Computed values

At the PBEsol+DMFT level, β-MnO2 shows a largest lasting moment of a d shell in the paramagnet of 2.884 μB and a largest instantaneous moment of a d shell of 3.091 μB.
At the DFT-r2SCAN level, Y2PdPt4Ga3 (P-4m2) shows a nearest neighbours (Pt–Ga) of 2.43 Å, a nearest neighbours (Pd–Pt) of 2.68 Å and a nearest neighbours (Y–Pt) of 3.01 Å.